Simulation summary

body-centered cubic Ag3PO4 by PBE → cell volume V (Z = 2) 228.0 Å³
Na2FeRuSe6 in R-3, no. 148 by PBEsol → conventional cell volume (hexagonal axes) 595.3 Å³, number of atoms in the cell 30
NaHoIn8 in Amm2, no. 38 by r2SCAN → volume of the conventional unit cell (Z = 2) 504.0 Å³, volume per atom 25.20 Å³
Sc3Co2Cd in P4/mmm, no. 123 by r2SCAN → unit cell volume (Z = 1) 106.3 Å³, volume per atom 17.71 Å³
Mn2AlSi in I4mm, no. 107 by HSE06 → conventional cell volume (Z = 2) 100.5 Å³
Cu2WP2Cl2 in Fmm2, no. 42 by SevenNet-0+D3(BJ) (machine-learned potential) → volume of the unit cell (28 atoms) 612.4 Å³
In4AlGaAs4Sb2 in C2/m, no. 12 by PET-OMAD-S (machine-learned potential) → volume of the conventional unit cell (Z = 2) 544.8 Å³
PbCO3 in Cc, no. 9 by r2SCAN → conventional cell volume (20 atoms) 284.4 Å³